compound	space group	functional	result
W3MoO12 (tungsten molybdenum oxide)	P4mm	PBEsol	cell volume V 223.0 Å³; number of formula units Z 1; volume per atom 13.94 Å³
Sn2Sb2Te5	Cm	MACE-MPA-0 (machine-learned potential)	unit cell volume 628.7 Å³; number of formula units Z 2; volume per atom 34.93 Å³
Th2Fe17 intermetallic	R-3m	PBEsol	cell volume V (hexagonal axes) 724.3 Å³; number of formula units Z 3; volume per atom 12.71 Å³
HfNb3Pt4Ge4 (hafnium niobium platinum germanide)	Pm	r²SCAN	unit cell volume (Z = 1) 194.0 Å³
Sc3Fe2Si3 (scandium iron silicide)	Cmcm	PBE	unit cell volume (Z = 4) 505.0 Å³
HfZrCS	P63mc	PET-MAD-S 1.6 (machine-learned potential)	volume of the conventional unit cell (8 atoms) 121.7 Å³; volume per atom 15.22 Å³
Pb3Sn2Se4Te	R3m	optB88-vdW	volume of the conventional unit cell (hexagonal axes, Z = 3) 898.7 Å³; volume per atom 29.96 Å³
LiY intermetallic	Cmmm	PET-OMat-S (machine-learned potential)	unit cell volume 103.2 Å³; number of formula units Z 2; volume per atom 25.80 Å³
CoAuInSb (cobalt gold indium antimonide)	P-1	PBEsol	unit cell volume 308.3 Å³; number of atoms in the cell 16; volume per atom 19.27 Å³
GeMoN2S	P3m1	r2SCAN+rVV10	unit cell volume 66.40 Å³; number of formula units Z 1; volume per atom 13.28 Å³
RbCdBiCl6 (rubidium cadmium bismuth chloride)	P312	r²SCAN	cell volume V 301.2 Å³; number of formula units Z 1
ScAlGaN3 (scandium aluminum gallium nitride)	P3m1	PBE	cell volume 59.68 Å³; number of formula units Z 1
PdCu3Au intermetallic	Cm	EAM (force field)	volume of the conventional unit cell 136.0 Å³; number of atoms in the cell 10
Cs2AgInCl6 double perovskite	-	PBEsol	cell volume (Z = 4) 1116 Å³
SrRhNiSb2 (strontium rhodium nickel antimonide)	P4/nmm	PBEsol	unit cell volume (10 atoms) 206.6 Å³; volume per atom 20.66 Å³
K2S	Fm-3m	r2SCAN+rVV10	unit cell volume 398.4 Å³; number of atoms in the cell 12
ZrTiCl4 (zirconium titanium chloride)	P-6m2	r2SCAN+D4	unit cell volume 125.9 Å³; number of formula units Z 1
CdPbS2 (cadmium lead sulfide)	P4/mmm	HSEsol	unit cell volume (4 atoms) 90.73 Å³; volume per atom 22.68 Å³
La6ZnSnN2 (lanthanum zinc tin nitride)	Fm-3m	r²SCAN	conventional cell volume (40 atoms) 1062 Å³
CsTlAl2Cl8 (cesium thallium aluminum chloride)	R-3	r2SCAN+rVV10	unit cell volume (hexagonal axes) 1084 Å³; number of atoms in the cell 36; volume per atom 30.10 Å³
CuAu7 intermetallic	C2/m	r²SCAN	unit cell volume (Z = 2) 273.0 Å³; volume per atom 17.06 Å³
Hf3Ti3Ni4Zn2	I4/mmm	PBEsol	volume of the unit cell 357.7 Å³; number of formula units Z 2
cubic perovskite SrTiO3	-	PBE	cell volume V 61.00 Å³; number of atoms in the cell 5
CdZn3O4	P21	r²SCAN	conventional cell volume 204.8 Å³; number of atoms in the cell 16